Simulation summary

Within DFT-PBEsol, Ni substituting for Rh in Zr2NbRh in P4/mmm (1 in 8) is found to have a ΔE$_{sub}$ of 0.9 eV.